Calculated properties

PBE0 predicts that an Y-on-Zr substitution adjacent to a Nb-on-Zr substitution (Y_Zr–Nb_Zr) in m-ZrO2 has a binding energy (positive if they attract) (Nb_Zr(+1) + Y_Zr(0) → Nb_Zr–Y_Zr(+1)) of 0.14 eV, a binding energy (positive if they attract) (Nb_Zr(+1) + Y_Zr(-1) → Nb_Zr–Y_Zr(0)) of 0.29 eV, a binding energy (positive if they attract) (Nb_Zr(0) + Y_Zr(-1) → Nb_Zr–Y_Zr(-1)) of 0.07 eV and a binding energy (positive if they attract) (Nb_Zr(-1) + Y_Zr(-1) → Nb_Zr–Y_Zr(-2)) of -0.13 eV. HSE06 predicts that a Cd-on-Ga substitution adjacent to an Al-on-Ga substitution (Cd_Ga–Al_Ga) in wurtzite GaN (space group P6_3mc) has a binding energy (positive if they attract) (Al_Ga(0) + Cd_Ga(0) → Al_Ga–Cd_Ga(0)) of 0.05 eV and a binding energy (positive if they attract) (Al_Ga(0) + Cd_Ga(-1) → Al_Ga–Cd_Ga(-1)) of 0.06 eV. r²SCAN predicts that P on Si's site next to interstitial H in alpha-quartz SiO2 (space group P3221) has a binding energy (positive if they attract) (P_Si(+1) + H_i(-1) → P_Si–H_i(0)) of 2.12 eV. HSE06 gives Ga at a substitutional site adjacent to As at a substitutional site (Ga_Si–As_Si) in diamond cubic Si a binding energy (positive if they attract) (Fermi level at the valence band's top) of 0.74 eV, a binding energy (positive if they attract) (Fermi level at mid-gap) of 0.74 eV, a binding energy (positive if they attract) (Fermi level at the conduction band's bottom) of 0.74 eV and a binding energy (positive if they attract) (between neutral defects) of 1.88 eV. HSE06 predicts that a S-on-N substitution adjacent to a C-on-B substitution (S_N–C_B) in cubic BN (remark: C_B–S_N(-2) can rearrange into a lower defect; C_B–S_N(-2) has rearranged away from the named sites; C_B–S_N can rearrange into a lower defect) has a binding energy (positive if they attract) (Fermi level at the conduction band's bottom) of 1.88 eV. PBE0 predicts that a S-on-O substitution adjacent to an In-on-Hf substitution (S_O–In_Hf) in monoclinic HfO2 (space group P2_1/c) (remark: In_Hf–S_O(+7) may not be converged; the host may rearrange around In_Hf(+1); the host may rearrange around S_O(+6); S_O(+6) may not be converged; a level of In_Hf–S_O may be missing) has a binding energy (positive if they attract) (In_Hf(+1) + S_O(+6) → In_Hf–S_O(+7)) of 1.87 eV.